Calculated properties

* Mg3BN3 (space group P63/mmc): HSE06 unit cell volume 173.2 Å³, number of formula units Z 2
* Rh2ZnGe (space group Fm-3m, No. 225): r2SCAN unit cell volume (16 atoms) 215.5 Å³
* Sr3MgGe2O8 (space group P-3m1, No. 164): r2SCAN unit cell volume 189.6 Å³, number of formula units Z 1
* Pd3Au4Al4 (space group Immm, No. 71): r2SCAN unit cell volume 349.4 Å³, number of formula units Z 2
* In2Sc2Zr (space group I4/mmm, No. 139): SevenNet-l3i5 (machine-learned potential) unit cell volume 244.2 Å³, number of formula units Z 2
* Zn2As3Br (space group Cc): HSE06 unit cell volume (Z = 4) 605.8 Å³
* Cd10SeSTe8 (space group Cm, No. 8): PET-MAD-S 1.6 (machine-learned potential) unit cell volume 1340 Å³, number of formula units Z 2
* Hf2W2N3 (space group Imm2): r2SCAN unit cell volume 167.4 Å³, number of formula units Z 2, volume per atom 11.96 Å³
* Rb5AgO2S (space group P4/mmm, No. 123): r2SCAN unit cell volume (Z = 1) 286.3 Å³, volume per atom 31.81 Å³
* BeAg2SnTe4 (space group Fmm2): PBEsol unit cell volume (32 atoms) 936.4 Å³
* La3RhAu5In3 (space group P3m1): r2SCAN unit cell volume (12 atoms) 282.5 Å³
* TiFe4Au (space group F-43m, No. 216): MACE-MPA-0 (machine-learned potential) unit cell volume (Z = 4) 320.0 Å³